Calculated properties

- Ag1 Au2 Cu2 In1 in P-6m2, no. 187: GGA-PBEsol DOS near EF (about ±0.2 eV) 0.296 states/eV per atom
- antifluorite disodium telluride: r2SCAN+rVV10 and r2SCAN frequency of the most intense IR-active phonon 145 1/cm, IIR of the strongest band 333 km/mol, total IR intensity 333 km/mol, highest polar LO phonon frequency 190 1/cm
- Fe-B-Ta glass (26 at.% B and 16 at.% Ta, balance Fe): r²SCAN (remark: a learned potential made the glass) vibrational specific heat (harmonic, T = 500 K) 0.363 J/g·K, vibrational specific heat (harmonic, T = 600 K) 0.371 J/g·K
- Ag1 F9 Pd2 Rb3 in P-3m1, no. 164: r²SCAN mean atomic volume 16.1 Å³ per atom
- Nb0.5Ta0.5ON in P2_1/c, no. 14, randomly substituted solid solution: HSE theoretical E_gap 2.87 eV
- La6 Sc1 Te8 in R-3, no. 148: r2SCAN+rVV10 net magnetic moment μ 0.00 μB per atom
- La2Sn5 in Cmmm: r²SCAN C11 101 GPa, C12 40.5 GPa, C13 42.7 GPa, C22 67.0 GPa, C23 39.0 GPa, C33 96.4 GPa
- LiYF4 (lithium yttrium fluoride) in I4_1/a, no. 88: HSE theoretical minimum direct energy gap 10.27 eV [observed: band gap = 10.0 eV (scheelite)]
- BaLaAgTe2Se in Cmcm, at 300 K: r2SCAN+rVV10 κ_lat (a axis) 2.2 W/mK, lattice thermal conductivity κl in the b direction 1.4 W/mK, c-axis phonon thermal conductivity kph 1.6 W/mK
- Ga5 Hf1 Sc2 in I4mm, no. 107: GGA-PBEsol c33 170.1 GPa, c44 32.59 GPa, ν_VRH 0.326, polycrystalline longitudinal sound velocity 4.489 km s⁻¹, polycrystalline shear wave velocity 2.280 km s⁻¹, elastic-constant Debye temperature TD 293.1 K
- O8 Pt1 S2 in C2/m, no. 12: SCAN+rVV10 (remark: doubtful: it relaxed to a cell whose proportions differ from the given one's by over 8%) CBM effective mass 2.05 m_0
- K3Ho3PaS8 in R-3m: r2SCAN+rVV10 total mag. moment w/o 4f contribution 0.00 μB per formula unit